## Sc15Os5C19 [P2/m]
r2SCAN+rVV10 results
shear elastic modulus: 123 GPa
Young's modulus: 305 GPa

## YAg2Au8 [C2/m]
DFT (r2SCAN) results
density of states at the Fermi level with spin-orbit coupling: 0.28 per eV per atom

## CH5BN2S [Pnma]
r2SCAN+rVV10 results
energy above the hull (EAH): 264 meV per atom
E_coh per atom: 4.10 eV per atom
calculated density: 1.40 g/cc

## Sn3O4 [P2_1/c], uniaxial [001] strain of -0.75%
hybrid DFT (HSE06) results
calculated lowest direct band-gap energy E_dir: 2.765 eV

## CaFr2Cl4 [I4/mmm]
r2SCAN+rVV10 results
effective mass of conduction electrons within the a–b plane: 0.38 m₀
electron effective mass along c: 0.43 m₀

## BeBaPH [P3m1]
DFT (r2SCAN) results
energy above the hull (EAH): 0.0 meV per atom
E_coh per atom: 3.70 eV per atom
calculated density: 4.25 g/cc

## C10H14CoN8O2 [C2/m]
r2SCAN+rVV10 shifted to the HSE06 gap results
direct optical absorption onset E_onset at 1 μm⁻¹: 4.96 eV
calculated energy difference ΔE (absorption onset minus band gap): 0.66 eV
absorption coefficient at 589 nm from direct transitions: 0.00 per μm
limiting efficiency of a 0.5-micrometre-thick solar cell based on the direct absorption spectrum: 0.0 %

## amorphous SiO2/largely crystalline HfO2 with an oxide layer whose cations are 75% P and 25% Y
r2SCAN with HSE06's opening results
remark: a learned potential made the glass
calculated electronic band gap of the slab model: 4.852 eV

## Au8AgCu2 [Cmmm]
DFT (r2SCAN) results
ΔE_f: 0.02 eV per atom

## cubic TaIr3(111)/rhombohedral MoS2(0001) stack
r2SCAN+rVV10 with HSE06 band edges results
remark: this method failed a lab check: a barrier's change between two metals on one substrate
electron injection barrier: 0.48 eV
hole injection barrier: 0.93 eV

## Al2Au10Ca [Fmmm]
DFT (r2SCAN) results
per-atom electron population of the occupied Au(5d) states: 9.7
Au 5d-band center vs. E_F (occupied states): -4.75 eV
per-atom electron population of the occupied Al(3p) states: 2.6
Al 3p-band center vs. E_F (occupied states): -4.68 eV

## W2LaRbO8 [C2/m], N dopant on an O site, 4i Wyckoff site with reduced coordinates (0.49, 0, 0.65)
r2SCAN with HSE06 band edges results
remark: further charges may be stable
no-phonon line energy for electron trapping by the defect in charge state 0: 3.00 eV
Franck–Condon shift for electron capture at charge 0: 1.12 eV
mean phonon energy ħω for electron capture at q = 0: 59 meV
lower bound on the electron–phonon coupling strength (Huang–Rhys S) for electron capture at defect charge 0: 19.0
classical nonradiative multiphonon (NMP) barrier for electron capture in charge state 0: 0.80 eV
photoluminescence peak energy for radiative recombination of a conduction-band electron with the defect in charge state 0: 1.88 eV

## ordered CuGaTe0.5S1.5 [C2], Si dopant on a Ga site
hybrid DFT (HSE06) results
trap level E_t − E_v (−1/+1): 1.61 eV
trap depth E_c − E_t (−1/+1): 0.16 eV

## largely disordered AlNi/a-HfO2 gate stack, with 2 interfacial O atoms per nm²
DFT (r2SCAN) results
remark: a learned potential made the glass; this method failed its lab check
WF_eff: 3.806 eV

## Co4Mn3Ge [Im-3m]
DFT (r2SCAN) results
calculated density: 8.53 g/cc
decomposition energy (negative if stable): 48 meV per atom
E_coh per atom: 4.24 eV per atom
DOS at E_F: 0.46 per eV per atom

## Cu3Ba2O4Cl2 [I4/mmm]
r2SCAN+U results
ΔE_f: -1.81 eV per atom

## Ba3AlP3 [Cmce]
r2SCAN+rVV10 shifted to the HSE06 gap results
refractive index n_a at 589 nm: 3.52
refractive index along the b axis at 589 nm: 3.26
index of refraction for c-polarized light (589 nm): 3.13

## InScY2O [P4/mmm]
DFT (r2SCAN) results
Sc–O nearest-neighbor distance: 2.21 angstrom
Y–O nearest-neighbor distance: 2.40 angstrom
Y–In nearest-neighbor distance: 3.26 angstrom

## PrLiSb [Pnma]
DFT (r2SCAN) results
remark: 4f moments left out
magnetic moment: 0.00 μ_B/atom

## BaCu2HfTe4 [I222]
BLYP results
calculated band gap E_g: 1.23 eV

## wurtzite GaAs
GFN1-xTB (tight binding) results
lowest optical-branch frequency at the BZ center (negative for an imaginary mode): 46.29 1/cm

## rhombohedral Bi(01-15)/monoclinic MgGeO3(11-1) stack, fit 3
r2SCAN+rVV10 results
shortest interatomic distance across the interface: 2.38 angstrom
interface dipole potential step ΔV: -2.05 eV

## AlBe4Mn [F-43m]
DFT (r2SCAN) results
magnetic moment: 0.00 μ_B/atom

## LiCuO2 [C2/m]
DFT (r2SCAN) results
maximum phonon wavenumber: 727 1/cm
highest zone-center longitudinal optical phonon frequency: 727 1/cm
mean phonon frequency: 374 1/cm
Debye temp. (from avg. phonon frequency): 717 K
widest phononic band gap: 15 1/cm
ZPVE: 69.5 meV per atom